[r²SCAN] YPd2Si2 [I4/mmm]: volume = 17.0 Å³ per atom
[r²SCAN+rVV10] Pt2AgSe3 [P-3m1, trigonal]: density = 10.00 g/cm³, energy above competing phases = -13 meV/atom, cohesive energy = 4.28 eV/atom
[HSE06] zircon-type ZrSiO4, complex formed by a P-for-Si substitution and an Y-for-Zr substitution: binding energy (positive if they attract) (Fermi level at the valence band's top) = 0.16 eV, binding energy (positive if they attract) (Fermi level at mid-gap) = 0.45 eV, binding energy (positive if they attract) (between neutral defects) = 6.12 eV
[r²SCAN+rVV10] Mg2SiSe4 [I-42m, tetragonal], 600 K: frequency below which heat is carried in 100 nm grains (50%) = 44 cm-1, frequency below which heat is carried in 100 nm grains (90%) = 131 cm-1
[r²SCAN+rVV10 with HSE06 band edges] Immm CsS(101) on F-43m CdS(110): valence offset (film less substrate) = 0.612 eV, conduction offset (film less substrate) = 1.21 eV
[r²SCAN+rVV10 and r²SCAN] molybdenum sulfide selenide [P-3m1, trigonal]: electron Frohlich coupling = 0.022, electron polaron binding = 0.75 meV, electron polaron mass = 0.69 m_e, hole Frohlich coupling = 0.026, hole polaron binding = 0.90 meV, hole polaron mass = 0.96 m_e
[r²SCAN] VBiEu2O6 [Cmc21, orthorhombic]: hole mass (along c) = 7.9 m_e, hole mass (along b) = 19 m_e, hole mass (along a) = 19 m_e
[vdW-DF] AgCoW2 [Pmm2, orthorhombic], at 6 GPa: density of states within about 0.2 eV of the Fermi level = 0.808 states/eV per atom, mean Fermi velocity = 3.358 10⁵ m/s
[r²SCAN] GaAu8 [Immm, orthorhombic]: volume = 17.4 Å³ per atom
[r²SCAN] Pt3Pd4P2 [P-1, triclinic]: interband ε2 (0.5 eV) = 72, interband ε2 (0.75 eV) = 59, interband ε2 (1 eV) = 40, interband ε2 (1.25 eV) = 34, interband ε2 (1.5 eV) = 26, interband ε2 (2 eV) = 18
[PET-MAD-S 1.6 (machine-learned potential)] CuAgBaSi [R3m, rhombohedral]: lowest optical phonon at the zone centre (negative if imaginary) = 73.27 cm⁻¹
[r²SCAN+U] Ba3Mn2O8 [R-3m]: highest mode slope = 4.3 cm-1/GPa, highest mode Gruneisen parameter = 0.40, least Gruneisen parameter of modes from 50 cm-1 = 0.09, bulk modulus = 78 GPa